Computed values

According to r2SCAN, harmonic, SrTeO4 (strontium tellurate) [Pbcn, #60] has a ratio of upper to lower edge energy of the lowest-energy phonon gap with the r2SCAN meta-GGA (taken as 1 if gapless) of 1.04, a ZPVE (r²SCAN) of 67.4 meV/atom and a phonon entropy at 298 K calculated with r2SCAN of 126.0 J/(mol K). According to r2SCAN+rVV10, harmonic, Ca2 N1 Na1 [P-3m1, #164] has a ratio of upper to lower edge energy of the lowest-energy phonon gap with the r2SCAN meta-GGA (taken as 1 if gapless) of 1, a ZPVE (r²SCAN) of 39.2 meV/atom and a phonon entropy at 298 K calculated with r2SCAN of 118.8 J/(mol K).